La$_{4}$Sc$_{2}$O$_{9}$ (space group #164) by r²SCAN+D3(BJ)-ATM -> electron effective mass 1.90 m0
C$_{6}$H$_{4}$ClNO$_{2}$ (space group #2), at 1.5 GPa by r²SCAN+D3(BJ)-ATM -> electron effective mass 1.28 m0
C$_{14}$H$_{10}$BrF$_{3}$O$_{4}$ (space group #2) by r²SCAN+rVV10 -> electron effective mass 25.00 m0
CH3Cl3Sn (space group Pnma) by rVV10 -> electron effective mass 0.67 m0
ScBi$_{2}$SbTe$_{6}$ (space group #6), atomically thin sheet, 1 layer by r²SCAN+D3(BJ) (remark: doubtful) -> electron effective mass 0.28 m0
K$_{2}$La$_{2}$IrO$_{7}$ (space group #167) by r2SCAN meta-GGA -> electron effective mass 7.80 m0
InGaS$_{3}$ (space group #36) by r²SCAN+rVV10 -> electron effective mass 0.26 m0
CuTi$_{2}$O$_{5}$ (space group #15) by r2SCAN meta-GGA -> electron effective mass 7.00 m0